DFT results

| Crystal | Space group | System | Functional | Remark | Result | lab value |
|---|---|---|---|---|---|---|
| ZrS2 | P63/mmc | - | r²SCAN+rVV10 | has imaginary modes | most imaginary phonon frequency -18 cm-1; highest phonon frequency 355 cm-1 | - |
| BeGeN2 | Pna21 | Li on Be's site | DD-RSH-CAM | further charges may be stable | transition level above valence band (0/-1) 0.94 eV; transition level below conduction band (0/-1) 4.74 eV | - |
| amorphous Ge17As8Se75 | - | - | r²SCAN+rVV10 | a learned potential made the glass; this method failed its lab check; its conductivities tend to be low | Allen-Feldman thermal conductivity (600 K) 0.134 W/(m K) | - |
| marcasite-type osmium ditelluride | - | tellurium vacancy defect (VTe), under the most favorable growth conditions for the defect | r²SCAN with HSE06 band edges | further charges may be stable | formation energy with Fermi level in mid gap 4.12 eV | - |
| Mn₂Ir | Cmcm, orthorhombic | - | r2SCAN | - | volume 13.8 Å³ per atom | - |
| Ti₈IrPd₃ | P4/mmm, tetragonal | - | r2SCAN | - | mean Bader charge (Ir) -1.82 e; mean Bader charge (Pd) -1.48 e | - |
| 6H-carborundum | - | - | HSE06 | - | calculated least direct gap 4.13 eV; density 3.24 g/cm³; energy above competing phases -276 meV/atom | density 3.2 g/cm³ (α (6H)); SiC (cubic, F-43m): smallest direct gap 6.0 eV (300 K) |
| ScMg₃ | Fm-3m, cubic | - | r2SCAN | - | elastic constant (C11) 64.6 GPa; elastic constant (C12) 36.9 GPa; elastic constant (C44) 53.9 GPa | - |